Computed values

crystal & symmetry & functional & remark & energy above competing phases [meV/atom] \\
\hline
scandium iridium aluminum silicide Sc4Ir8Al3Si & Pm-3m, No. 221 & r²SCAN & with spin-orbit coupling & 73 \\